First-principles data

PBEsol run on wolframite-type indium orthovanadate, (001) in-plane biaxial strain of +1.5% finished: lowest zone-center optical phonon frequency (negative if imaginary) = 89.96 1/cm, mean high-frequency relative permittivity = 6.883, polarization-averaged long-wavelength refractive index = 2.623
PET-OMAD-S (machine-learned potential) run on Pt₂TaZn (#25) finished: lowest zone-center optical phonon frequency (negative if imaginary) = 54.91 1/cm
PBEsol run on PdAuAgIn2 (P3m1), on the lattice of NiAuAgIn2 finished: lowest zone-center optical phonon frequency (negative if imaginary) = 70.44 1/cm
r2SCAN run on ordered Cd₀.₅Zn₀.₅PbBi₂ (#82) finished: lowest zone-center optical phonon frequency (negative if imaginary) = 18.56 1/cm
PBEsol run on copper indium selenide (#115) finished: lowest zone-center optical phonon frequency (negative if imaginary) = 49.94 1/cm, κl,avg (300 K) = 8.545 W m⁻¹ K⁻¹, 300 K lattice thermal conductivity (LTC) transverse to the c axis = 8.970 W m⁻¹ K⁻¹, lattice thermal conductivity κL along c at 300 K = 7.694 W m⁻¹ K⁻¹, Tr(κL)/3 at 300 K with zero isotopic mass variance = 8.630 W m⁻¹ K⁻¹ [measured: CuInSe2 (I-42d): thermal conductivity 3.7 W/(m K) (298 K); CuInSe2 (chalcopyrite, I-42d): thermal conductivity 0.086 W/(cm K), thermal conductivity 3.7 W/(m K) (300 K)]
PET-MAD-S 1.6+D3(BJ) (machine-learned potential) run on PtSnS₂Se₂ (#12), -0.8% strain applied along the [001] axis finished: lowest zone-center optical phonon frequency (negative if imaginary) = 87.84 1/cm
PBEsol run on Ca2AuO2Br (R-3m), -4.5% biaxial strain in the (0001) plane finished: lowest zone-center optical phonon frequency (negative if imaginary) = 72.19 1/cm, mean high-frequency relative permittivity = 4.703, polarization-averaged long-wavelength refractive index = 2.169, double refraction (ne − no) = -0.109
HSE06 run on MoTiY₂O₈ (#82) finished: lowest zone-center optical phonon frequency (negative if imaginary) = 103.1 1/cm
PBEsol run on InB₄N₃As₂ (#160) finished: lowest zone-center optical phonon frequency (negative if imaginary) = 62.82 1/cm
HSE06 run on InPdRuMg (#216), (111) in-plane biaxial strain of -2.4% finished: lowest zone-center optical phonon frequency (negative if imaginary) = 165.2 1/cm
HSE06+D3 run on bismuth selenide chloride (#156) finished: lowest zone-center optical phonon frequency (negative if imaginary) = 91.93 1/cm
r2SCAN run on ordered GaAs₀.₈Sb₀.₂ (#44) finished: lowest zone-center optical phonon frequency (negative if imaginary) = 57.74 1/cm